Co1 Ir1 Ni1 Si6 (space group Imm2, orthorhombic) by GGA-PBEsol => cell volume 244.8 Å³, number of formula units Z 2